Computed values

r²SCAN+rVV10 gives RbCuCl3 (space group C2/c) a mean Rb on-site force constant of 23 N/m, a mean Cu on-site force constant of 112 N/m and a mean Cl on-site force constant of 66 N/m. r²SCAN+U predicts that A-site-ordered perovskite Mn₄Cu₃LaO₁₂ has an asymmetry parameter of the electric field gradient at Mn of 0.00, a size of the Mn NMR quadrupolar coupling CQ of 6.33 MHz, a max. NQR freq. (Mn) of 1.90 MHz, a principal EFG component Vzz at the O site of -8.61 ×10²¹ V/m², an asymmetry parameter of the electric field gradient at O of 0.87 and a size of the O NMR quadrupolar coupling CQ of 5.33 MHz. r²SCAN shifted to the HSE06 gap predicts that AlScO₃ (space group P2₁/m) has a direct-transition absorption onset at α = 1 × 10⁴ cm⁻¹ of 7.04 eV, a calculated E_onset − Eg of 0.26 eV, a direct-transition absorption onset at α = 10 × 10⁴ cm⁻¹ of 7.20 eV, a direct-transition absorption coefficient α(589 nm) of 0.00 per μm and an ideal solar cell efficiency for a 0.5 μm thick absorber with direct absorption only of 0.0 %. the study of doping limits (r²SCAN, against HSE06's band edges) predicts that BiInO4 (space group Cmmm) has an n-type doping limit below the conduction band minimum of -1.86 eV and an EF − EV at the p-type doping limit of 1.57 eV.